First-principles data

[DFT (PBEsol)] Hf2MoPt (space group Fm-3m, #225): ΔH_f = -0.6 eV/atom
[DFT (r2SCAN)] BaSr10Ca6 (space group P-31m, #162): ΔH_f = 0.1 eV/atom
[DFT (r2SCAN)] Y6B (space group Pmma): ΔH_f = -0.1 eV/atom
[DFT (PBEsol)] Y2PdAg (space group Amm2, #38): ΔH_f = -0.6 eV/atom
[DFT (PBEsol)] Cu2ZnGeTe2Se2 (space group P1): ΔH_f = -0.2 eV/atom
[DFT (r2SCAN)] NiRhGe (space group Pnma, #62): ΔH_f = -0.4 eV/atom
[DFT (r2SCAN)] WTiRh6 (space group P-6m2, #187): ΔH_f = -0.5 eV/atom
[DFT (r2SCAN)] Ti2O3(SO4) (space group Cccm, #66): ΔH_f = -2.5 eV/atom
[DFT (r2SCAN)] Y3Fe2Ir4 (space group P-1, #2): ΔH_f = -0.7 eV/atom
[r2SCAN+SOC] CsSnSb (space group C2/m, #12) (remark: doubtful: it includes the strain energy of another functional's geometry): ΔH_f = -0.4 eV/atom
[DFT (r2SCAN)] Ti3Pd4Zn2 (space group C2/m, #12): ΔH_f = -0.5 eV/atom
[r2SCAN+SOC] LaRhSiN (space group P4/nmm, #129): ΔH_f = -1.4 eV/atom
[DFT (LDA)] SrNiMnZn (space group R3m): ΔH_f = 0.1 eV/atom
[r2SCAN+rVV10] Tl2BaPaSe4 (space group P2/m): ΔH_f = -1.4 eV/atom
[DFT (r2SCAN)] Sr3Ga3Ge2 (space group Cmcm): ΔH_f = -0.6 eV/atom
[B3LYP] Pb5S2I6 (space group C2/m, #12) (remark: it relaxed far from the starting structure): ΔH_f = -0.7 eV/atom